La2YbTh [P4/mmm, No. 123] / anisotropic Eliashberg theory in PBEsol / superconducting critical temperature Tc (anisotropic Migdal–Eliashberg): 3.6 K
Ba2Rh3Cd [R-3m] / anisotropic Eliashberg theory in PBEsol / superconducting critical temperature Tc (anisotropic Migdal–Eliashberg): 1.5 K